Calculated properties

## Pb4SSe2Te [Imma], Imma order with 46% unlike pairs
DFT-r2SCAN results
heat of formation: -0.6 eV/atom

## Ti2TaW2Mo4 [C2/m, No. 12], (001) surface plane, d_slab = 20.1 Å
WC results
work function Φ: 4.2 eV

## Ta3O6N [Cm, No. 8], (010) surface plane, outermost layer Ta3O6N, subsurface Ta3O6N, from the bulk band edges
DFT-HSE06 results
E_vac − E_VBM: 7.6 eV

## AgZrZnSn [Pmmm, No. 47], at the lattice parameters of MgZrZnSn
DFT-r2SCAN results
mean nearest-neighbour (NN) spacing: 2.992 Å
average distance from the Ag site to its 12 nearest neighbors: 3.025 Å